First-principles data

HSE06 hybrid DFT gives the vacancy–vacancy complex (V_O–V_O) in rhombohedral lanthanum aluminium oxide a pairing energy (positive if bound) for V_O²⁺ + V_O²⁺ → (V_O-V_O)⁴⁺ of -0.19 eV, a pairing energy (positive if bound) for V_O⁺ + V_O⁺ → (V_O-V_O)²⁺ of 0.06 eV, a pairing energy (positive if bound) for V_O⁰ + V_O⁺ → (V_O-V_O)⁺ of 0.33 eV and a pairing energy (positive if bound) for V_O⁰ + V_O⁰ → (V_O-V_O)⁰ of 0.30 eV.